r2SCAN+DMFT at 600 K with no U on the anions run on Ni3O(OH)4 (space group P-3m1) finished: threshold energy hν for an absorption coefficient of 5 per μm (insulator, DMFT) = 4.6 eV, solar absorptance α_s of a 200 nm thick film (DMFT) = 0.3 %, absorption coefficient at a wavelength of 633 nm from dynamical mean-field theory = 0.0 per μm, 633 nm optical reflectivity within DMFT = 8 %, paramagnetic-phase gap from DMFT optics = 2.9 eV